Computed values

| formula | symmetry | case | theory | thermopower at 600 K for a doping level of 1e+18 cm⁻³ [μV/K] | thermopower at 600 K for a doping level of 1e+19 cm⁻³ [μV/K] | thermopower at 600 K for a doping level of 1e+20 cm⁻³ [μV/K] | thermopower at 600 K for a doping level of 1e+21 cm⁻³ [μV/K] |
|---|---|---|---|---|---|---|---|
| Ba3Li4Sb4 | Immm | hole transport | HSE06 + SOC | -2 | 18 | 118 | 38 |
| perovskite RhBiO3 | - | free carriers (electrons) | HSE06 + SOC | -698 | -500 | -305 | -139 |